{"formula": "Cu3Au-type Ir₃Ti", "xc": "r2SCAN meta-GGA", "electron-phonon resistivity at 300 K [μΩ cm]": 13}